Calculated properties

r²SCAN+U predicts that BiCuIrO6 (space group Pc) has a largest spin moment within a sphere of 0.74 μB and a best other order less best altermagnet of -11 meV per magnetic atom.
r²SCAN+rVV10 predicts that a-Ta-Zr-Si-O (cation ratio Ta:Zr:Si = 74:21:5) (remark: a learned potential made the glass) has a density of 6.871 g/cm³, a Young's modulus of 88.532 GPa, a mean coordination of the cations of 5.691, a mean bond length of 1.979 Å and a formation energy of -3.127 eV/atom.
r²SCAN+rVV10 gives the (2 1 1) surface of B2 ScAl (space group Pm-3m) a surface energy of 1.66 J/m2.
r2SCAN predicts that TbRuB2 (space group Pnma) has a colour CIELAB (L*) of 76, a colour CIELAB (a*) of 0.00, a colour CIELAB (b*) of 8 and a colour CIELAB (C*) of 8.
HSE06 predicts that GePtS2Te2 (space group P-3m1) (remark: doubtful: it includes the strain energy of another functional's geometry) has an energy of formation of -0.19 eV/atom.
r²SCAN+rVV10 gives C10H11CrNO2 (space group P2_1/m) a nearest neighbours (H–C) of 1.08 Å, a nearest neighbours (C–O) of 1.17 Å, a nearest neighbours (N–C) of 1.29 Å and a nearest neighbours (Cr–C) of 1.73 Å.
r2SCAN predicts that Hf4Co2Al5 (space group P2/m) has a states at Fermi level with spin-orbit coupling of 0.37 per eV per atom and a cohesive energy with spin-orbit coupling of 5.07 eV/atom.
HSE06 predicts that Rb2Ca(SeO3)2 (space group R-3m) has a computed least direct gap of 5.29 eV and a computed band gap with spin-orbit coupling of 5.06 eV.
r2SCAN gives Zr8C2O (space group C2/m) an interband ε2 (3 eV) of 12 and an interband ε2 (5 eV) of 8.6.
r2SCAN predicts that YMg4Ag2 (space group Cmmm) has a plasma frequency of 6.25 eV, a rms Fermi velocity of 8.24 ×10⁵ m/s, a resistivity times mean free path of 10.9 ×10⁻¹⁶ Ω m², a lowest plasma frequency of 5.46 eV, a highest plasma frequency of 6.61 eV and a resistivity times mean free path along best axis of 9.78 ×10⁻¹⁶ Ω m².
r2SCAN predicts that Fe5Al4 (space group I4/mmm) has a bulk modulus of 137 GPa.
r²SCAN+rVV10 with HSE06 band edges predicts that InAs(110) (F-43m) with a Cs2HgO2(001) (I4/mmm) overlayer, fit 2 has a valence offset (film less substrate) of 0.489 eV and a conduction offset (film less substrate) of 3.61 eV.
r2SCAN predicts that LaRh6Ge3Si (space group P-6m2) has a density of 9.79 g/cm³, an energy above competing phases of -27 meV/atom, a cohesive energy of 5.68 eV/atom and a states at Fermi level of 0.35 per eV per atom.
r2SCAN gives Co8Ni3 (space group C2/m) a net moment of 1.52 μB/atom.
r²SCAN+rVV10 gives AgCuBr4 (space group C2/c) a volume of 26.9 Å³/atom.
r2SCAN gives V2Ga (space group I4/mmm) a log moment slope with log volume of 8.34 and a hydrostatic bulk modulus of 112 GPa.
PBEsol+DMFT gives a Cu-for-Ge substitution in rutile GeO2 (space group P4_2/mnm) (substituted fraction x = 1/8) a largest lasting moment of a d shell in the paramagnet of 0.172 μB and a largest instantaneous moment of a d shell of 0.950 μB.
HSE06 predicts that AgAuCaGeTe4 (space group I-4) has a mean electron mass of 0.13 m_e.
r²SCAN+U gives α-Mn2GeO4 (temp. 600 K) a frequency below which heat is carried (50%) of 59 cm-1 and a frequency below which heat is carried (90%) of 171 cm-1.
r2SCAN gives Sc2V2Ge2C (space group I4/mmm) a bulk modulus of 121 GPa.
r2SCAN predicts that EuBi2O4Br (space group P4/mmm) (temp. 600 K) has a lattice thermal conductivity of 3.5 W/(m K), an isotopically pure lattice thermal conductivity of 3.5 W/(m K), a lattice thermal conductivity in 100 nm grains of 2.9 W/(m K), a lattice thermal diffusivity of 1.5 mm²/s, an isochoric heat capacity of 2.24 MJ/(m³ K) and a heat capacity weighted anharmonic linewidth percent of frequency of 5.9.
HSE06 predicts that a B-for-C substitution in 4H-SiC (space group P6_3mc) (remark: shallow levels aren't counted) has a highest stable charge of 1 e and a lowest stable charge of -1 e.
r2SCAN gives Na2PdSe2 (space group Cmc21) (at 300 K) a lattice thermal conductivity of 1.6 W/(m K), an isotopically pure lattice thermal conductivity of 1.7 W/(m K), a lattice thermal conductivity in 100 nm grains of 1.4 W/(m K), a lattice thermal diffusivity of 0.94 mm²/s, an isochoric heat capacity of 1.76 MJ/(m³ K) and a heat capacity weighted anharmonic linewidth percent of frequency of 3.9.
r2SCAN predicts that Am(CN2)Cl (space group P2_1/m) has a hole mass (at 2° from a) of 1.0 m_e, a hole mass (along b) of 2.5 m_e and a hole mass (at 2° from the normal to the ab plane) of 29 m_e.